Computed values

tetragonal STaW (space group No. 129)
functional: r2SCAN+rVV10
unit cell volume (6 atoms): 102.4 Å³
volume per atom: 17.07 Å³

monoclinic Ca2O10SiSnTi2 (space group No. 5)
functional: HSE06 hybrid DFT
unit cell volume: 397.2 Å³
number of formula units Z: 2

ilmenite-type CuO3V (space group No. 148)
functional: r2SCAN+U
unit cell volume (hexagonal axes): 302.7 Å³
number of atoms in the cell: 30
volume per atom: 10.09 Å³

tetragonal GeNbTa (space group No. 107)
functional: PET-OMat-S (machine-learned potential)
unit cell volume: 104.1 Å³
number of atoms in the cell: 6
volume per atom: 17.35 Å³

orthorhombic B4Fe7Mn (space group No. 35)
functional: revTPSS
unit cell volume (24 atoms): 210.8 Å³

tetragonal AgCrHf (space group No. 129)
functional: mBEEF
unit cell volume (6 atoms): 97.29 Å³
volume per atom: 16.22 Å³

rhombohedral K2O9Os2 (space group No. 148)
functional: r2SCAN meta-GGA
unit cell volume (hexagonal axes): 662.2 Å³
number of atoms in the cell: 39
volume per atom: 16.98 Å³

cubic Ni2OTi4 (space group No. 227)
functional: HSEsol
unit cell volume (112 atoms): 1392 Å³
volume per atom: 12.43 Å³

monoclinic C3CaCd2N6 (space group No. 12)
functional: GGA-PBEsol
unit cell volume (24 atoms): 322.9 Å³
volume per atom: 13.45 Å³

Mn2SiGe (space group P21)
functional: GGA-PBEsol
unit cell volume: 94.54 Å³
number of formula units Z: 2

trigonal AlLaNpO6 (space group No. 163)
functional: r2SCAN meta-GGA
unit cell volume: 249.5 Å³
number of atoms in the cell: 18
volume per atom: 13.86 Å³

monoclinic CrMoP4 (space group No. 8)
functional: r2SCAN+rVV10
unit cell volume (12 atoms): 162.5 Å³

hexagonal La2O6ScY (space group No. 187)
functional: DFT-LDA
unit cell volume (Z = 1): 189.2 Å³
volume per atom: 18.92 Å³

Bi2Mo3O12 (space group P21/c)
functional: rVV10
remark: it relaxed far from the starting structure
unit cell volume (68 atoms): 1009 Å³
volume per atom: 14.84 Å³

orthorhombic Co3Ni3Zr2 (space group No. 47)
functional: PET-OMat-S (machine-learned potential)
unit cell volume: 104.1 Å³
number of atoms in the cell: 8

cubic Ag2CoCu (space group No. 225)
functional: EAM (force field)
unit cell volume: 231.9 Å³
number of formula units Z: 4

monoclinic NiPt2RuSi4 (space group No. 6)
functional: DFT-LDA
unit cell volume: 108.8 Å³
number of formula units Z: 1

orthorhombic FeMnNb (space group No. 74)
functional: r2SCAN meta-GGA
unit cell volume (12 atoms): 152.2 Å³
volume per atom: 12.68 Å³

KNaSrCaCl6 (space group R3)
functional: MACE-MPA-0 (machine-learned potential)
unit cell volume (hexagonal axes): 928.4 Å³
number of formula units Z: 3

cubic PdTiZn2 (space group No. 225)
functional: AM05
unit cell volume: 221.3 Å³
number of formula units Z: 4

tetragonal LuO4Sb (space group No. 88)
functional: HISS
unit cell volume: 287.2 Å³
number of formula units Z: 4

trigonal Ag2Cu3Ir (space group No. 164)
functional: r2SCAN+rVV10
unit cell volume (6 atoms): 82.54 Å³

Cr3Si-type Mo3Si
functional: TM
unit cell volume (8 atoms): 116.4 Å³

CeCu2Al7 (space group Cmmm)
functional: GGA-PBE
unit cell volume (20 atoms): 347.8 Å³